Simulation summary

| Crystal | Space group | Case | Method | Remark | Result |
|---|---|---|---|---|---|
| Li2CaSiO4 | #121 | - | r²SCAN | - | rms vibrational amplitude of lithium along a single axis at T = 298 K 0.100 Å; rms vibrational amplitude of calcium along a single axis at T = 298 K 0.084 Å; rms vibrational amplitude of silicon along a single axis at T = 298 K 0.063 Å; rms vibrational amplitude of oxygen along a single axis at T = 298 K 0.083 Å |
| Ba2InTe4 | #11 | substitutional La on the Ba site (LaBa) (11-fold site), site fraction 1/8 | r²SCAN+SOC | doubtful | density of states within about 0.4 eV of the Fermi energy 0.121 states/eV per atom |
| CuNbS3 | #62 | substitutional Cl on the S site (ClS), Wyckoff position 4c at (0.42, 0.25, 0.1), growth conditions giving the defect its lowest formation energy | r²SCAN with HSE06 band edges | further charges may be stable | formation energy at the VBM for charge state +1 -0.25 eV |
| defect chalcopyrite HgAl2S4 | - | - | HSE | - | high-frequency dielectric constant ε_∞ 5.06; optical index n 2.25; linear birefringence 0.076; reflectance in the transparent region below the gap 0.148; electronic polarizability 21.9 Å³ per formula unit |
| CuFeSc2O5 | P-6m2 | - | r²SCAN+U | - | G-modulus 53 GPa; E 145 GPa |
| Sr5Ga5Bi | #187 | - | r²SCAN | - | Ga 4s orbital occupancy per atom 1.2; gallium 4s band centre (filled states only, Fermi level at zero) -6.22 eV; Ga 4p orbital occupancy per atom 2.6; Bi 6s orbital occupancy per atom 1.8; bismuth 6s band centre (filled states only, Fermi level at zero) -11.08 eV; Bi 6p orbital occupancy per atom 4.8 |
| Si2N2O | - | Ar migration by the interstitial mechanism, orthorhombic, charge 0 | HSE | this method missed its lab check | migration energy barrier in the [0 0 1] direction 0.78 eV |
| NbVCrFe | #216 | - | r²SCAN | - | g(E_F) 0.73 per eV per atom |
| Pb3SeTe2 | #164 | - | GW (G0W0 from HSE06) | - | calculated band gap E_g 1.12 eV |
| ordered Mg1.5Zn0.5Pd | #123 | - | r²SCAN | - | interband ε_2 at 0.5 eV 62; interband ε_2 at 0.75 eV 57; interband ε_2 at 1 eV 32; interband ε_2 at 1.25 eV 27; interband ε_2 at 1.5 eV 17; interband ε_2 at 2 eV 12 |
| Sc4GaSiC2 | #187 | - | r²SCAN | - | atomic volume 16.8 Å^3/atom |
| SeS2 | #1 | - | r²SCAN+rVV10 | - | distance to the convex hull 107 meV/atom; cohesive energy 2.84 eV per atom; crystallographic density D_x 2.81 g/cc |